1. trigonal Fr<sub>2</sub>ZrH<sub>6</sub> in P-3m1, #164: PBEsol elastic constant C<sub>13</sub> 9.31 GPa, elastic constant C<sub>33</sub> 15.85 GPa, elastic constant C<sub>44</sub> 10.73 GPa, ν (Hill average) 0.242, polycrystalline longitudinal elastic wave velocity v<sub>l</sub> 2.246 km s⁻¹, transverse acoustic velocity v<sub>T</sub> in polycrystalline form 1.310 km s⁻¹
2. trigonal Fe<sub>5</sub>In in P-3m1, #164: PBEsol elastic constant C<sub>13</sub> 88.23 GPa, elastic constant C<sub>33</sub> 268.2 GPa, elastic constant C<sub>44</sub> 65.09 GPa, largest on-site spin moment 2.447 μB, ν (Hill average) 0.323, polycrystalline longitudinal elastic wave velocity v<sub>l</sub> 5.389 km s⁻¹